Simulation summary

Task: estimate the r2SCAN+U+rVV10 result for Rb$_3$Cu$_2$HgCl$_9$ in P$\bar{3}$m1, #164.
Answer: magnetization M 0.00 μB per atom